Calculated properties

formula & space group & case & theory & remark & result \\
\hline
Sn$_4$TiS$_5$Se$_5$ & - & P$_{S}$ (site 1 of 5) in a sheet, sublattice concentration 1/10 & r2SCAN+rVV10 & doubtful & net spin magnetic moment per cell 0.333 Bohr magnetons; maximum local spin moment 0.081 Bohr magnetons \\
Ru$_5$Y$_2$GeB$_2$ & No. 127 & - & r²SCAN & - & ε″ (interband, 3 eV) 15; ε″ (interband, 5 eV) 11 \\